DFT results

r2SCAN+U+rVV10 predicts that Cu2PuCl6 (P21/c) has a total spin moment per formula unit of 4.00 μB.
GGA-PBEsol predicts that Ni2MnTaO6 (R3) (remark: another spin order may be lower) has a total spin moment per formula unit of 4.0 μB.
r2SCAN+U gives rhombohedral Ag7F12Fe (#148) a total spin moment per formula unit of 3.0 μB.
LDA predicts that orthorhombic CoGa5Ir6 (#71) has a magnetic moment of 2.32 μB per formula unit.
r²SCAN gives hexagonal MgNa2Sn (#194) a total magnetic moment per formula unit of 0.00 μB.
B3LYP gives Ba2BiFeS5 (Pnma) (remark: in its own antiferromagnetic order) a magnetic moment of 0.00 μB/formula unit.
r²SCAN gives RbIrF5 (C2/c) a net magnetic moment of 0.00 μB/formula unit.
GGA-PBEsol predicts that orthorhombic Co5Fe6Ni (#65) (remark: another spin order may be lower) has a net magnetic moment of 25.64 μB per formula unit.
r²SCAN gives trigonal AgF6HgV (#163) (remark: another spin order may be lower) a total magnetic moment per formula unit of 2.01 μB.
r2SCAN+rVV10 gives orthorhombic PdSn3 (#64) a magnetic moment per formula unit of 0.00 μB.
r²SCAN predicts that monoclinic N6Sc5Ti (#12) has a magnetic moment of 0.00 μB/formula unit.
r²SCAN predicts that Zr2FeP (P21/m) has a magnetic moment per formula unit of 0.00 μB.